Calculated properties

Formula & Space group & System & Functional & E$_{surf}$ [J m-2] \\
\hline
CoF$_6$K$_6$LiO$_{12}$Ta$_4$ & P$\bar{3}$m1 & (11$\bar{2}$0) surface plane, nonmagnetic calculation & r2SCAN+rVV10 & 1.0 \\
Bi$_2$O$_6$Zn & P$\bar{3}$1m & (11$\bar{2}$0) surface plane, 10.9 Å thick film & r2SCAN+D3(BJ) & 1.2 \\
CaPtZn2 & R3m & (11-20) surface, 8.7 Å film & DFT-PBEsol & 1.0 \\
Fe$_3$MnNb$_2$ & P6$_3$/mmc & (10$\bar{1}$2) surface plane & DFT-r2SCAN & 2.7 \\
Mn$_2$Pt$_9$Ta & P4/mmm & (113) surface plane & DFT-r2SCAN & 1.9 \\
Ca$_4$Mn$_4$SbSn$_3$ & P4mm & (001) surface plane & DFT-r2SCAN & 0.5 \\
TiPdAu & I4mm & (100) surface, 8.3 Å film & DFT-r2SCAN & 2.2 \\
Sc3AuO & I4/mcm & (301) surface & DFT-r2SCAN & 1.7 \\